Calculations on a (110) film of Ta8Zn (about 14 Å thick) with r2SCAN yield an electron work function of 4.94 eV.

With r2SCAN+rVV10, we obtain for tetragonal Pd2Ge(100) surface (I4/mmm, tetragonal) (thickness t = 13.9 Å) an electron work function of 4.76 eV.